MACE-MPA-0 (machine-learned potential) gives AuCuGa$_2$O$_4$ (P$\bar{6}$m2, #187) a lowest zone-center optical phonon frequency (negative if imaginary) of 46.26 cm-1.